Simulation summary

| formula | space group | method | heat of formation [eV per atom] |
|---|---|---|---|
| In3Al2P2As3 | R3m | r2SCAN | -0.5 |
| Cs3In3(PO4)4 | C2/c | r2SCAN | -2.3 |